With r²SCAN+U, we obtain for NpLi3O4 (space group I4/mmm) a conventional cell volume of 166.6 Å³ and a number of formula units Z of 2.

With DFT-r2SCAN, we obtain for RaGaAtO6 (space group P312) a unit cell volume (Z = 1) of 147.1 Å³.

With PET-OMAD-S (machine-learned potential), we obtain for GaInCu2Se4 (space group I-4) a volume of the conventional unit cell of 364.4 Å³ and a number of formula units Z of 2.

Calculations on OsTl2Br6 (space group I4/mmm) with r²SCAN+rVV10 yield a unit cell volume of 527.4 Å³ and a number of formula units Z of 2.

Calculations on ScGe3S6H3 (space group R3m) with MACE-MPA-0 (machine-learned potential) yield a volume of the unit cell (hexagonal axes, 39 atoms) of 879.2 Å³.

Calculations on CuCoAgW (space group F-43m) with DFT-r2SCAN (remark: doubtful) yield a unit-cell volume (16 atoms) of 223.9 Å³.

Calculations on perovskite TaCeN3 (space group Pnma) with DFT-r2SCAN yield a unit cell volume of 252.8 Å³, a number of atoms in the cell of 20 and a volume per atom of 12.64 Å³.

With r²SCAN+rVV10, we obtain for ZnIn2TeS3 (space group P3m1) a unit cell volume (Z = 1) of 176.0 Å³.

Calculations on SrLi4Sb2 (space group R-3m) with BEEF-vdW yield a cell volume V (hexagonal axes) of 490.5 Å³, a number of formula units Z of 3 and a volume per atom of 23.36 Å³.

Calculations on AgRuLa2C (space group P4/mmm) with LAK yield a cell volume V (Z = 1) of 117.5 Å³.

Calculations on 4H-Ge (space group P63/mmc) with DFT-PBEsol yield a unit-cell volume of 182.5 Å³ and a number of atoms in the cell of 8.

Calculations on Bi4Ni4ZrHf2 (space group I-42m) with DFT-r2SCAN yield a volume of the unit cell (Z = 2) of 466.4 Å³ and a volume per atom of 21.20 Å³.

Calculations on Be2IBr3 (space group Cm) with rev-vdW-DF2 yield a conventional cell volume of 339.9 Å³ and a number of atoms in the cell of 12.

With PBE+D3, we obtain for Na2SiO3 (space group Cmc21) a unit cell volume (24 atoms) of 307.4 Å³.

Calculations on In6AgCuNi4 (space group P2/m) with DFT-r2SCAN yield a unit cell volume of 217.7 Å³, a number of formula units Z of 1 and a volume per atom of 18.14 Å³.

With r²SCAN+rVV10, we obtain for AuSbS (space group Pnma) a volume of the conventional unit cell (12 atoms) of 309.8 Å³.

Calculations on Al4Rh4Ir4CdSc3 (space group P-43m) with DFT-PBEsol yield a cell volume of 234.2 Å³ and a number of atoms in the cell of 16.

With r²SCAN+rVV10, we obtain for Bi2IrRhHf2 (space group P-4m2) a unit cell volume of 129.6 Å³ and a number of formula units Z of 1.

With PET-OMat-S (machine-learned potential), we obtain for SnGeSiS6 (space group Cc) a unit cell volume of 929.0 Å³ and a number of formula units Z of 4.

Calculations on Sr2SeF2 (space group I4/mmm) with MS-PBEl yield a unit cell volume (10 atoms) of 215.6 Å³ and a volume per atom of 21.56 Å³.

With BEEF-vdW, we obtain for cubic perovskite FeSrO3 a volume of the unit cell of 57.96 Å³, a number of atoms in the cell of 5 and a volume per atom of 11.59 Å³.

With HSE12s, we obtain for TiNbRu3Al (space group Amm2) a cell volume V of 171.1 Å³ and a number of atoms in the cell of 12.

Calculations on NaScNi4Si2 (space group P-6m2) with PET-OMat-S (machine-learned potential) yield a unit cell volume of 122.5 Å³ and a number of formula units Z of 1.

With DFT-r2SCAN, we obtain for Ti4GeC2Se (space group P-6m2) a unit cell volume of 107.1 Å³ and a number of atoms in the cell of 8.

Calculations on ZnLa2BaO5 (space group I4/mcm) with DFT-PBE yield a unit cell volume (36 atoms) of 563.4 Å³.

Calculations on CdHgI4 (space group P-4m2) with PBE+D3(BJ) yield a cell volume V of 241.5 Å³ and a number of formula units Z of 1.

Calculations on Sn7Pt2Bi2Tm9SmGe2SiO42 (space group C2/m) with DFT-r2SCAN yield a volume of the unit cell of 1589 Å³ and a number of atoms in the cell of 132.

With HISS, we obtain for Zn8Pd3 (space group C2/m) a unit cell volume of 311.5 Å³ and a number of atoms in the cell of 22.

With SevenNet-l3i5 (machine-learned potential), we obtain for MoNbZrN3 (space group P-3m1) a unit cell volume (12 atoms) of 131.9 Å³ and a volume per atom of 10.99 Å³.

Calculations on TaLuS4 (space group C2/c) with DFT-HSE06 yield a unit cell volume of 504.8 Å³, a number of atoms in the cell of 24 and a volume per atom of 21.03 Å³.

With DFT (LDA), we obtain for alpha-GeTe (space group R3m) a unit cell volume (hexagonal axes) of 156.5 Å³ and a number of atoms in the cell of 6.

With DFT-r2SCAN, we obtain for Co2Pa3 (space group R-3) a cell volume (hexagonal axes, Z = 9) of 862.2 Å³ and a volume per atom of 19.16 Å³.